compound & symmetry & case & functional & remark & result \\
\hline
NiAl & P213 & - & r2SCAN & - & avg. Bader charge (Ni) -1.90 e; avg. Bader charge (Al) 1.90 e \\
La3YBi4 & Cmmm & - & r2SCAN+rVV10 & - & imaginary part of the dielectric constant due to interband transitions at 3 eV 13; imaginary part of the dielectric constant due to interband transitions at 5 eV 10 \\
Ca2MgN2 & P21/c & - & r2SCAN & - & effective mass of electrons at an angle of 16° to the crystallographic a axis 0.25 m0; me* along b 0.33 m0; me* at 16° from the ab-plane normal 0.38 m0 \\
R32 Ni3Se2(01-12) on Pnma GeS(001) & - & - & r2SCAN+rVV10 with HSE06 band edges & this method failed a lab check: a barrier's change between two metals on one substrate & ΦBn 1.50 eV; ΦBp 0.18 eV \\
Na2ZnSbH & P21/m & - & r2SCAN & - & enthalpy of formation -0.37 eV/atom \\
C16H21NO2 & P21 & - & r2SCAN+rVV10 shifted to the HSE06 gap & - & lowest photon energy with direct absorption coefficient α_dir ≥ 1 μm⁻¹ 5.00 eV; computed E_onset − Eg 0.12 eV; lowest photon energy with direct absorption coefficient α_dir ≥ 10 μm⁻¹ 5.77 eV; linear absorption coefficient (direct transitions, 589 nm) 0.00 per μm; ideal solar cell efficiency for a 0.5 μm thick absorber with direct absorption only 0.0 % \\
Cu3ZrO4 & P-1 & - & r2SCAN & - & enthalpy of formation -1.62 eV/atom \\
FeF4 & P21/c & temp. 300 K & r2SCAN+U+rVV10 & - & lattice thermal conductivity κL in the a direction 1.6 W/(m·K); lattice thermal conductivity κl in the b direction 3.3 W/(m·K); lattice thermal conductivity κl in the c direction 4.2 W/(m·K) \\
CaBi2SO3 & Cm & - & r2SCAN & - & ⟨ε∞⟩ 4.781; zero-frequency electronic refractive index (directional average) 2.187 \\
LaAuGe & P63mc & - & r2SCAN & - & bulk modulus B 86 GPa \\
Be5Te3Se2 & I-4m2 & - & r2SCAN shifted to the HSE06 gap & - & computed E_onset − Eg 1.28 eV; lowest photon energy with direct absorption coefficient α_dir ≥ 10 μm⁻¹ 4.72 eV; linear absorption coefficient (direct transitions, 589 nm) 0.00 per μm; ideal solar cell efficiency for a 0.5 μm thick absorber with direct absorption only 0.9 % \\
In2Se3 & Cc & Mg substitutional on In (Mg_In), 4a site (0, 0.08, 0), most favorable growth conditions for the defect & r2SCAN+rVV10 with HSE06 band edges & further charges may be stable & defect formation energy of the -1 charge state for EF at the valence band edge 1.40 eV \\